crystal, space group, case, functional, result
"GaAs, doped with 10^19.91 cm⁻³ Zn, grown at 900 °C with anion share 0.6 and 10^−3 bar of hydrogen, annealed at 350 °C", -, -, VASP (PBEsol), log10 of the hole concentration in cm⁻³ 19.91; thermal ionisation energy of the acceptor 0.0212 eV; log₁₀(compensating charge density/cm⁻³) 15.33; thermodynamic supersaturation -0.544 eV
Co₂VO₆, P4₂/mnm, "double counting: following, kelvin: 600", "PBEsol+DMFT at 600 K, paramagnetic", calculated paramagnetic-phase band gap from dynamical mean-field theory 0.0 eV; effective mass enhancement from dynamical mean-field theory 1.6; γ per formula unit (DMFT) 24.4 mJ/(mol K²); largest screened local moment along one axis from paramagnetic DMFT 0.4 μB; maximum DMFT instantaneous local moment √⟨m_z²⟩ 1.41 μB
Ti₂CP, P6₃/mmc, -, GGA-PBE, atomic volume 13 Å^3/atom
VMo₂N₃, P6̄2m, -, r²SCAN, ρ 8.25 g/cm3; crystal binding energy relative to isolated atoms 5.79 eV per atom; DOS at the Fermi level 0.51 per eV per atom